{"compound": "NiMnTe", "space_group": "F-43m", "method": "HSE06 hybrid DFT", "computed direct band gap [eV]": 0.28}
{"compound": "FrBa₂Ni₂F₉", "space_group": "R3m", "method": "r2SCAN+U", "CBM effective mass [mₑ]": 12.00}
{"compound": "BaGeSi3O9", "space_group": "P-6c2", "method": "r2SCAN meta-GGA", "Ba-projected ⟨ω_ph⟩ [cm⁻¹]": 88, "Ge-projected ⟨ω_ph⟩ [cm⁻¹]": 291, "Si-projected ⟨ω_ph⟩ [cm⁻¹]": 599, "O-projected ⟨ω_ph⟩ [cm⁻¹]": 524}
{"compound": "SrSnV₂O₈", "space_group": "C2/c", "method": "r2SCAN meta-GGA", "highest lattice vibrational frequency [cm⁻¹]": 1000, "frequency of the highest longitudinal optical (LO) mode at the Γ point [cm⁻¹]": 1000, "first moment of the normalized phonon density of states [cm⁻¹]": 391, "Θ_D from the first moment of the phonon DOS [K]": 751, "maximum phonon gap width Δω_max [cm⁻¹]": 193, "zero-point energy [meV atom⁻¹]": 72.8}
{"compound": "Ta₂VSi₆", "space_group": "C222", "method": "r2SCAN meta-GGA", "⟨V_Bader⟩(Ta) [Å^3]": 13.7, "⟨V_Bader⟩(V) [Å^3]": 10.1, "⟨V_Bader⟩(Si) [Å^3]": 14.5}
{"compound": "K₃BAs₂", "space_group": "C2/c", "system": "hydrogen interstitial (Hᵢ)", "method": "r2SCAN+rVV10 with HSE06 band edges", "ε(1+/0) − E_v [eV]": 0.54, "E_c − ε(1+/0) [eV]": 1.56, "ε(0/1-) − E_v [eV]": 0.88, "E_c − ε(0/1-) [eV]": 1.23}
{"compound": "La₀.₁Y₀.₉NbO₄", "space_group": "C2/c", "system": "random alloy", "method": "HSE06 hybrid DFT", "computed band gap including spin-orbit coupling [eV]": 5.25, "computed direct band gap [eV]": 5.38, "computed band-gap bowing [eV]": 0.09}
{"compound": "Fe₂Ga₂Ge", "space_group": "P-3m1", "method": "HSE06 hybrid DFT", "remark": "not the ground state", "net magnetic moment μ [Bohr magnetons per atom]": 1.04}
{"compound": "KNaTl2Cl8", "space_group": "I-4", "method": "r2SCAN+rVV10", "K 3p orbital occupancy per atom": 6.0, "band center ε_3p − E_VBM of occupied K states [eV]": -10.77, "Tl 6s orbital occupancy per atom": 1.0, "band center ε_6s − E_VBM of occupied Tl states [eV]": -5.68, "Tl 6p orbital occupancy per atom": 1.3, "Cl 3p orbital occupancy per atom": 5.5}
{"compound": "Cs₃Nb₂Se₁₁", "space_group": "P2₁/c", "method": "r2SCAN+rVV10", "distance to the convex hull [meV atom⁻¹]": 0.0, "cohesion energy [eV atom⁻¹]": 3.78, "mass per unit volume [g cm⁻³]": 4.61}
{"compound": "Cs₂MoOBr₅", "space_group": "I4mm", "system": "-1.5% equibiaxial strain in (001)", "method": "DFT (PBEsol)", "lowest ω_opt(Γ) (< 0 if imaginary) [cm⁻¹]": 10.08}
{"compound": "Cd3Zn3S2Te4", "space_group": "Cm", "system": "+1.5% biaxial strain in the (001) plane", "method": "DFT (PBEsol)", "lowest ω_opt(Γ) (< 0 if imaginary) [cm⁻¹]": 23.65}